Q: What does PET-OMat-S (machine-learned potential) give for GaAlAsSb in P3m1?
A: The volume of the unit cell (4 atoms) is 106.8 Å³.

Q: What does MACE-MPA-0 (machine-learned potential) give for BaScAuS3 in P21/m?
A: The unit cell volume is 285.3 Å³, the number of atoms in the cell is 12 and the volume per atom is 23.78 Å³.